{"compound": "FeRb2F5", "space_group": "No. 123", "method": "PET-OMat-S (machine-learned potential)", "unit-cell volume [Å³]": 162.0, "number of atoms in the cell": 8}
{"compound": "CuYTe2", "space_group": "No. 156", "method": "LDA", "unit-cell volume (4 atoms) [Å³]": 106.1}
{"compound": "CsGeB3O7", "space_group": "No. 33", "method": "PBE", "unit-cell volume (Z = 4) [Å³]": 704.6, "volume per atom [Å³]": 14.68}
{"compound": "beryllium sulfate", "space_group": "No. 82", "method": "MACE-MPA-0 (machine-learned potential)", "unit-cell volume [Å³]": 148.5, "number of formula units Z": 2}
{"compound": "AlNd3Se6", "space_group": "No. 36", "method": "HSEsol", "unit-cell volume (Z = 4) [Å³]": 1090, "volume per atom [Å³]": 27.25}
{"compound": "NiRuZrSi2", "space_group": "No. 119", "method": "PBEsol", "unit-cell volume (10 atoms) [Å³]": 142.9}
{"compound": "MoW2C2Si", "space_group": "No. 38", "method": "MACE-MPA-0 (machine-learned potential)", "unit-cell volume (12 atoms) [Å³]": 147.0, "volume per atom [Å³]": 12.25}
{"compound": "ilmenite CdSnO3", "space_group": "R-3", "method": "HSE06", "unit-cell volume (hexagonal axes) [Å³]": 392.2, "number of atoms in the cell": 30}
{"compound": "InAuBaGe2", "space_group": "No. 119", "method": "PET-OMat-S (machine-learned potential)", "unit-cell volume [Å³]": 252.3, "number of atoms in the cell": 10}
{"compound": "Ag4Ga", "space_group": "I4/m", "method": "r2SCAN", "unit-cell volume (10 atoms) [Å³]": 170.2, "volume per atom [Å³]": 17.02}
{"compound": "Mo3Rh4", "space_group": "Immm", "method": "r2SCAN", "unit-cell volume (14 atoms) [Å³]": 201.6}
{"compound": "FeMnTi2", "space_group": "No. 123", "method": "RPBE", "unit-cell volume (Z = 1) [Å³]": 53.61}
{"compound": "monoclinic aluminum niobate", "space_group": "No. 12", "method": "r2SCAN", "unit-cell volume [Å³]": 282.1, "number of atoms in the cell": 24, "volume per atom [Å³]": 11.76}
{"compound": "half-Heusler ScNiSb", "space_group": "F-43m", "method": "MACE-MPA-0 (machine-learned potential)", "unit-cell volume [Å³]": 228.0, "number of formula units Z": 4}
{"compound": "InSbCl6", "space_group": "No. 12", "method": "PET-MAD-S 1.6 (machine-learned potential)", "unit-cell volume (Z = 2) [Å³]": 470.7, "volume per atom [Å³]": 29.42}
{"compound": "AlCu2BSe4", "space_group": "No. 82", "method": "PBEsol", "unit-cell volume [Å³]": 301.5, "number of atoms in the cell": 16, "volume per atom [Å³]": 18.84}
{"compound": "C6H8B2O4", "space_group": "No. 2", "method": "HSE06+D3", "unit-cell volume [Å³]": 179.0, "number of atoms in the cell": 20}
{"compound": "ZnMg3O4", "space_group": "No. 123", "method": "rigid-ion Morse (force field)", "unit-cell volume [Å³]": 75.28, "number of formula units Z": 1}
{"compound": "Pd2VTaSi4", "space_group": "No. 123", "method": "N12", "unit-cell volume (8 atoms) [Å³]": 110.3, "volume per atom [Å³]": 13.78}
{"compound": "Cs2TiF2I4", "space_group": "C2/m", "method": "r2SCAN", "unit-cell volume [Å³]": 715.4, "number of atoms in the cell": 18, "volume per atom [Å³]": 39.74}
{"compound": "InZn2AgSe4", "space_group": "No. 31", "method": "r2SCAN+rVV10", "unit-cell volume [Å³]": 398.1, "number of atoms in the cell": 16}
{"compound": "GaBiN2", "space_group": "No. 166", "method": "PBE", "unit-cell volume (hexagonal axes, Z = 3) [Å³]": 160.2}
{"compound": "Au2SiTe4", "space_group": "No. 121", "method": "r2SCAN", "unit-cell volume (Z = 2) [Å³]": 423.5, "volume per atom [Å³]": 30.25}
{"compound": "ordered CsMg0.5Zn0.5AgSe2", "space_group": "No. 21", "method": "LDA", "unit-cell volume (20 atoms) [Å³]": 549.0}
{"compound": "ordered In0.4Ga0.6P", "space_group": "No. 44", "method": "PBEsol", "unit-cell volume (20 atoms) [Å³]": 441.7, "volume per atom [Å³]": 22.09}
{"compound": "ZnHg2Se3", "space_group": "No. 9", "method": "r2SCANh", "unit-cell volume (Z = 4) [Å³]": 643.9}
{"compound": "TbSc4", "space_group": "Fmmm", "method": "PET-OMat-S (machine-learned potential)", "unit-cell volume (20 atoms) [Å³]": 520.1}
{"compound": "vanadium monoboride", "space_group": "No. 11", "method": "r2SCAN", "unit-cell volume [Å³]": 35.96, "number of atoms in the cell": 4, "volume per atom [Å³]": 8.990}
{"compound": "ordered Cd0.25Zn0.75S0.75Se0.25", "space_group": "No. 160", "method": "SevenNet-l3i5 (machine-learned potential)", "unit-cell volume (hexagonal axes, 24 atoms) [Å³]": 540.7, "volume per atom [Å³]": 22.53}
{"compound": "SnHo4Te3", "space_group": "No. 139", "method": "r2SCAN+rVV10", "unit-cell volume [Å³]": 458.1, "number of atoms in the cell": 16}
{"compound": "NiAs-type beryllium selenide", "method": "SCAN", "unit-cell volume [Å³]": 59.20, "number of atoms in the cell": 4}
{"compound": "VZr", "space_group": "No. 221", "method": "PBEsol", "unit-cell volume (Z = 1) [Å³]": 35.54}